Q: What does PBE give for InGaAl2Se6 [R3]?
A: The unit-cell volume (hexagonal axes) is 682.5 Å³, the number of atoms in the cell is 30 and the volume per atom is 22.75 Å³.

Task: estimate the PBEsol result for Au2As [No. 225].
Answer: unit-cell volume 236.5 Å³, number of formula units Z 4 and volume per atom 19.71 Å³

Q: What does PET-MAD-S 1.6 (machine-learned potential) give for PbAlZn4Y4 [No. 83]?
A: The unit-cell volume is 222.5 Å³ and the number of atoms in the cell is 10.

Q: What does r²SCAN+rVV10 give for Ti2ZrMoSe3S5 [Cm]?
A: The unit-cell volume (24 atoms) is 507.1 Å³.

Task: estimate the PBE result for Zn5MgSb4 [No. 111].
Answer: unit-cell volume 264.6 Å³, number of formula units Z 1 and volume per atom 26.46 Å³

Task: estimate the r²SCAN result for ZrYSb [No. 139].
Answer: unit-cell volume (12 atoms) 305.0 Å³

Task: estimate the PET-OMAD-S (machine-learned potential) result for PdYAs [No. 186].
Answer: unit-cell volume 116.7 Å³ and number of atoms in the cell 6

Task: estimate the PBEsol+D3(BJ) result for SnHgZnGeP4 [No. 82].
Answer: unit-cell volume 345.0 Å³ and number of formula units Z 2